Ga-Al-Bi compound Ga₇AlBi₈ [F-43m, No. 216]; a search for surface states (r2SCAN, from the crystal's gap and with no slab) (remark: with no slab calculated); surface band gap (semilocal DFT): 0.00 eV